TaVN (space group P-3m1); r²SCAN; cell volume V 71.62 Å³; number of atoms in the cell 6
In2Ga3 (space group I4mm); r²SCAN; cell volume V 226.2 Å³; number of atoms in the cell 10
NbIrTiAl (space group F-43m); r²SCAN (remark: not the ground state); cell volume V 252.3 Å³; number of atoms in the cell 16
Sc2NiGa3 (space group P3m1); HISS; cell volume V 101.8 Å³; number of formula units Z 1
Mg2Hg4Se5Te (space group P3m1); r²SCAN; cell volume V (Z = 1) 354.0 Å³; volume per atom 29.50 Å³
HfSnS2Se2 (space group P-3m1); r2SCAN+rVV10; cell volume V (6 atoms) 144.3 Å³
HfMoTe2Se2 (space group P-3m1); rev-vdW-DF2; cell volume V (Z = 2) 300.8 Å³; volume per atom 25.07 Å³
InAl3P2As2 (space group Fmm2); GGA-PBEsol; cell volume V 1457 Å³; number of formula units Z 8
In2PSb (space group P-4m2); LDA; cell volume V (4 atoms) 92.77 Å³
Cu2MnIn (space group Fm-3m); r²SCAN; cell volume V 235.2 Å³; number of formula units Z 4
monoclinic diarsenic triselenide; r2SCAN+rVV10; cell volume V (Z = 4) 523.0 Å³
Sr2MnO3F (space group P4/nmm); r2SCAN+U; cell volume V (14 atoms) 192.9 Å³; volume per atom 13.78 Å³
Na3LiNpO5 (space group Cm); MACE-MPA-0 (machine-learned potential); cell volume V (20 atoms) 262.4 Å³
Sc5AlIn2N8 (space group P2); GGA-PBEsol; cell volume V (16 atoms) 179.3 Å³
Ba3Mn7O10 (space group Cmcm); r2SCAN+U; cell volume V 1124 Å³; number of formula units Z 4; volume per atom 14.05 Å³
Tl2SnPbTe3 (space group Cm); GGA-PBEsol; cell volume V (14 atoms) 466.8 Å³
W5V3 (space group Cmmm); MACE-MPA-0 (machine-learned potential); cell volume V (16 atoms) 242.2 Å³
Mn2S3 (dimanganese trisulfide) (space group R-3c); CHGNet 0.3.0 (machine-learned potential) (remark: not the ground state); cell volume V (hexagonal axes) 440.8 Å³; number of formula units Z 6
Ba2MgTe2F2 (space group P-4m2); PBE0; cell volume V 198.2 Å³; number of formula units Z 1
NbRu2 (space group I4/mmm); PET-OMat-S (machine-learned potential); cell volume V (Z = 2) 92.69 Å³
Mg3Cu3Ge (space group R-3m); AM05; cell volume V (hexagonal axes, 21 atoms) 345.3 Å³
HoNi2Sn2 (space group P4/nmm); GGA-PBE; cell volume V (Z = 2) 193.1 Å³; volume per atom 19.31 Å³
B4PAsSb2 (space group Pmm2); GGA-PBEsol; cell volume V 121.0 Å³; number of atoms in the cell 8
ScAgC (space group Ama2); r²SCAN; cell volume V 2282 Å³; number of formula units Z 52